1. zinc tin phosphide ZnSnP₁₄ (Pnma): HSE undoped Seebeck coefficient α at 900 K (scattering rate ∝ DOS) -510 μV K⁻¹
2. YIrAsO (P4/nmm): r²SCAN volume-specific absorption cross-section σ_abs/V of a small sphere in H₂O (400–700 nm) 11 μm²/μm³, volume-specific absorption cross-section σ_abs/V of a small sphere in H₂O (700–1350 nm) 7.7 μm²/μm³
3. intermetallic TaNi₆Ga (P4/mmm), Nb(Ta) defect, sublattice concentration 1/4: GGA-PBEsol (remark: doubtful: the average over energy may be far from the value at the Fermi level itself, and can even change the other way) electronic DOS in a window of about ±0.4 eV centered on the Fermi energy 0.437 states/eV per atom
4. intermetallic Sr₃Ga₃Al (C2/m): r²SCAN imaginary part of the interband dielectric function at 0.5 eV 46, imaginary part of the interband dielectric function at 0.75 eV 22, imaginary part of the interband dielectric function at 1 eV 17, imaginary part of the interband dielectric function at 1.25 eV 23, imaginary part of the interband dielectric function at 1.5 eV 20, imaginary part of the interband dielectric function at 2 eV 17